Calculated properties

Task: estimate the DFT (r2SCAN) result for Ba2Ga3Al (space group Fmmm).
Answer: plasma frequency ω_p 2.61 eV, Fermi velocity v_F (rms) 3.53 ×10⁵ m/s, ρ_0λ product 28.5 ×10⁻¹⁶ Ω m², ħω_p,min 1.52 eV, largest principal value of ω_p 3.07 eV and figure of merit ρλ along the optimal transport axis 21.2 ×10⁻¹⁶ Ω m²

Task: estimate the DFT (r2SCAN) result for TiP-type molybdenum monocarbide.
Answer: cell volume per atom 10 A^3/atom

Q: What does hybrid DFT (HSE06) give for Ba2Bi2Mn2O (space group #194)?
A: The calculated energy band gap is 1.2 eV.

Task: estimate the DFT (r2SCAN) result for the (101) surface of V5Se4 (space group I4/m) (9.2 Å film) (remark: doubtful: the cells may differ in a second way, such as a distortion that only some of them made, so their differences needn't come from the stated change).
Answer: WF 4.3 eV

Q: What does DFT (r2SCAN) give for the (010) facet of thortveitite-type indium germanate (space group #12) (terminated by In over 2 O)?
A: The surface energy γ is 1.2 J/m2.

Task: estimate the r2SCAN with HSE06 band edges result for Nb replacing U in MgO6Sr2U (space group #14).
Answer: ZPL (e⁻ capture at q = 0) 2.98 eV, reorganisation energy λ for electron capture by a centre of charge 0 1.09 eV, mean phonon energy E_ph for capture of an electron by the 0 charge state 50 meV, lower limit of the Huang-Rhys parameter for electron capture at q = 0 21.9, classical barrier height E_b for radiationless electron capture at defect charge 0 0.82 eV and emission peak energy for radiative electron capture in charge state 0 1.89 eV

Q: What does DFT (r2SCAN) give for Sc2IrPd (space group Fm-3m) (remark: metallic, and in good metals electrons carry most of the heat)?
A: The bulk-to-shear modulus ratio is 3.07, the longitudinal wave velocity is 4.77 km s⁻¹, the transverse elastic wave velocity v_t is 2.28 km s⁻¹, the v_m is 2.56 km s⁻¹, the θ_D is 295 K and the minimum phonon thermal conductivity is 0.78 W/m-K.

Q: What does HSE06 + SOC give for the Zn0.375Cd0.625S0.6875Te0.3125/InP heterojunction, coherently strained to (110)-oriented InP?
A: The VBO (Zn0.375Cd0.625S0.6875Te0.3125 relative to InP) is -0.106 eV, the calculated band gap of Zn0.375Cd0.625S0.6875Te0.3125 is 1.497 eV and the calculated band gap of InP is 1.384 eV.